Computed values

orthorhombic ordered Ta₀.₅Nb₀.₅Pd₂ (No. 65) by HSE06 => lowest optical-branch frequency at the BZ center (negative for an imaginary mode) 31.65 1/cm
melt-quenched amorphous O₆₆.₆₇Te₃₃.₃₃, carbon substituting for oxygen (C_{O}), site-averaged by HSE06 (remark: this method missed its lab check; a learned potential made the glass; only 2 of 6 sites gave a value) => vertical charge transition level above the VBM, charge 0 to +1 0.69 eV, vertical CTL (0 → +1) depth from the CBM 3.28 eV
trigonal Nd₂O₂(CN₂) (No. 164) by r2SCAN => Nd RMS displacement per axis at 0 K 0.031 angstrom, C RMS displacement per axis at 0 K 0.058 angstrom, O RMS displacement per axis at 0 K 0.054 angstrom, N RMS displacement per axis at 0 K 0.065 angstrom
tetragonal intermetallic Sr₂IrPt₃Al₄ (No. 115) by r2SCAN => shear modulus of elasticity 43.2 GPa, E-modulus 115 GPa, Poisson's coefficient ν 0.33, density 9.08 g cm⁻³, bulk modulus −V(∂P/∂V) 110 GPa, universal anisotropic index 0.12
monoclinic Mg₄Zn₂S₄TeSe (No. 8) by HSE12 => effective mass of electrons 0.22 m₀
monoclinic Ag₂In₂TeS₃ (No. 5) by HSE06 + spin-orbit coupling => undoped electrical conductivity over relaxation time at 900 K 0.0019 ×10¹⁸ per Ω m s
As_Si substitutional impurity at the NiSi(001)∥Si(001) interface, 1.12×10¹⁴/cm² by HSE06 (remark: an idealized interface; the same calculation in r2SCAN failed its lab check) => n-SBH shift relative to the undoped interface -0.15 eV
tetragonal zirconium indium antimonide Zr₂InSb₂ (No. 127) by r2SCAN => In quadrupolar coupling magnitude 615 MHz, max. NQR freq. (In) 102 MHz, EFG V_zz (Sb) 9.94 ×10²¹ V/m², asymmetry parameter of the electric field gradient at Sb 0.13, Sb quadrupolar coupling magnitude 130 MHz, max. NQR freq. (Sb) 39.0 MHz
monoclinic Re₃S₄Br (No. 14) by r2SCAN => E_hull 0.0 meV per atom, cohesive energy of the solid 5.15 eV/atom, density 6.64 g cm⁻³, DFT+SOC formation energy -0.645 eV/atom
melt-quenched amorphous Si₇₄N₂₆ (density 2.586 g/cm³) by r2SCAN+rVV10 (remark: a learned potential made the glass; this method failed its lab check; its conductivities tend to be low) => vibrational thermal conductivity at 100 K in the Allen–Feldman model 0.430 W/(m·K), vibrational thermal conductivity at 150 K in the Allen–Feldman model 0.604 W/(m·K), vibrational thermal conductivity at 200 K in the Allen–Feldman model 0.713 W/(m·K), vibrational thermal conductivity at 250 K in the Allen–Feldman model 0.783 W/(m·K), vibrational thermal conductivity at 400 K in the Allen–Feldman model 0.881 W/(m·K), vibrational thermal conductivity at 500 K in the Allen–Feldman model 0.909 W/(m·K)
trigonal niobium carbide Nb₂C (No. 164), [1-100], [11-20] shear strain component = +3.6% by PBEsol+DMFT => largest persistent d-electron local moment in the paramagnet 0.049 μ_B, largest instantaneous d-shell magnetic moment 1.682 μ_B, quasiparticle mass renormalisation 1.079
tetragonal intermetallic CaLiSn (No. 139), same cell size and shape as CaLiBi by r2SCAN => theoretical band gap 0.00 eV
ullmannite-type BiIrSe, iodine substituting for selenium (I_{Se}) by r2SCAN with HSE06 band edges (remark: further charges may be stable) => transition level ε(+/0) measured from the VBM 1.17 eV, transition level ε(+/0) measured down from the CBM 0.01 eV
monoclinic gallium bismuth sulfide GaBiS₂ (No. 13) by PBEsol => heat of formation -0.47 eV/atom
monoclinic copper iridium telluride CuIrTe₄ (No. 10) by r2SCAN+rVV10 => density 8.71 g cm⁻³, signed distance to the hull of all other phases (positive above) 55 meV per atom, cohesive energy of the solid 3.78 eV/atom, N(E_F) 0.43 per eV per atom
rhombohedral strontium niobium fluoride SrNbF₆ (No. 166) by r2SCAN (remark: without LO-TO splitting) => ω_max(Γ) 631 1/cm
K3AgO2 (Pnnm) by HSE06 => theoretical minimum direct band gap 3.14 eV, theoretical electronic band gap E_g with SOC included 3.05 eV
tetragonal strontium tin selenide Sr₄SnSe₅(110) surface (No. 79), terminated by a half-occupied layer of SnSe over SrSe, from the bulk band edges by HSE06 => surface electron affinity 2.43 eV
chalcostibite CuSbS₂, uniaxial strain ε = -2.4% along [010] by r2SCAN => strain energy E_s 3.261 meV per atom, uniaxial tensile stress (negative in compression) -2.087 GPa
Sr2Au2ZnSi5 (Amm2), -1% uniaxial strain along [100] by r2SCAN (remark: without LO-TO splitting) => ω_max(Γ) 350 1/cm
K3InO3 (P-1) by r2SCAN => electron DOS mass m_de 0.47 m₀, effective density of states for electrons at T = 300 K 8.2e+18 cm⁻³, energy separation between the two lowest conduction bands 2.63 eV, effective mass of a hole (m*_h) 24 m₀, density of states effective mass of holes 20 m₀, VB effective density of states at 300 K 2.3e+21 cm⁻³
Ca6Al7O16 (I-43d) by r2SCAN => directionally averaged linear thermal expansion coefficient α_L at 1000 K 7.5 ×10⁻⁶ K⁻¹, directionally averaged linear thermal expansion coefficient α_L at 1300 K 7.6 ×10⁻⁶ K⁻¹
trigonal titanium vanadium carbide Ti₅VC₆ (No. 164) by r2SCAN+rVV10 => theoretical band gap 0.00 eV
trigonal BaIrSiO₆ (No. 149) by PBEsol+SOC => magnetic moment 0.04 μB per atom